First-principles data

formula; space group; case; functional; result
Na2NiScO4; P-1; -; r2SCAN; "shear modulus 78 GPa; tensile modulus 191 GPa"
Ti2Se; P4/nmm; -; optB88-vdW; D(E) averaged from about 0.2 eV below to about 0.2 eV above E_F 1.032 states/eV per atom
VGaF6; R-3; +2.25% (0001) biaxial strain; HSE06; computed bandgap 3.70 eV
Sc5Sn; Cmmm; -; r2SCAN; electronic density of states N(E_F) with SO coupling 0.82 per eV per atom
Sr2PdAu4Sn3; P-4m2; -; r2SCAN; density of states at the Fermi energy 0.41 per eV per atom
HgGaBr4; P-1; -; HSE06+D3(BJ); lowest optical-branch frequency at the BZ center (negative for an imaginary mode) 21.50 cm^-1
SrGa3Al; I4mm; -; MACE-MPA-0 (machine-learned potential); K_0 42 GPa
Sr10InRu4O20; I4/m; -; r2SCAN; "Ru–O nearest-neighbor distance 1.90 Å; In–O nearest-neighbor distance 2.09 Å; Sr–O nearest-neighbor distance 2.37 Å"